* InTaO2 (space group Pmm2, no. 25): r2SCAN meta-GGA cell volume V (80 atoms) 1370 Å³
* Ta2FeCoCu4 (space group Cmmm): DFT (PBEsol) unit cell volume (Z = 2) 198.8 Å³
* Co5CuAl6 (space group Cmmm): SevenNet-l3i5 (machine-learned potential) unit cell volume 285.1 Å³, number of formula units Z 2
* In2GaAlN4 (space group P3m1): GFN1-xTB (tight binding) volume of the conventional unit cell 119.3 Å³, number of formula units Z 1
* DyNiTl (space group P-62m): r2SCAN meta-GGA unit cell volume 181.5 Å³, number of formula units Z 3
* LaY2Sc3O9 (space group Cm, no. 8): HSE06 hybrid DFT volume of the conventional unit cell 386.2 Å³, number of formula units Z 2
* TiVFe2 (space group P4/mmm, no. 123): MACE-MPA-0 (machine-learned potential) conventional cell volume 49.43 Å³, number of atoms in the cell 4
* B20 RuGe: DFT (PBEsol) cell volume 112.6 Å³, number of atoms in the cell 8
* CuAg2TeS3Cl (space group Cm, no. 8): DFT (PBE) conventional cell volume (Z = 2) 382.3 Å³
* PbSi8C (space group R3m, no. 160): BEEF-vdW unit-cell volume (hexagonal axes) 603.0 Å³, number of atoms in the cell 30, volume per atom 20.10 Å³
* Hf3SSe5 (space group P3m1): rVV10 volume of the unit cell (Z = 1) 227.5 Å³
* Cd2Al2Te4Se (space group P-3m1): rev-vdW-DF2 unit cell volume (Z = 1) 269.2 Å³
* MgFeO2 (space group P4/mmm, no. 123): DFT (PBEsol) unit cell volume 38.03 Å³, number of formula units Z 1
* PdSn (space group Pnma): DFT (PBEsol) unit cell volume 151.8 Å³, number of formula units Z 4, volume per atom 18.98 Å³
* BiO2 (space group C2/c, no. 15): r2SCAN meta-GGA volume of the conventional unit cell (144 atoms) 2051 Å³, volume per atom 14.24 Å³
* AgPbSeF (space group P4/nmm, no. 129): r2SCAN meta-GGA cell volume V (Z = 2) 162.3 Å³